Simulation summary

| Crystal | Symmetry | Case | Functional | Maximum local magnetic moment (r2SCAN+U+V) [Bohr magnetons] |
|---|---|---|---|---|
| RbFeF3 | #65 | element: Fe | r2SCAN+U+V (U and V by linear response) | 3.50 |
| CrCl2 | #58 | element: Cr | r2SCAN+U+V (U and V by linear response) | 3.51 |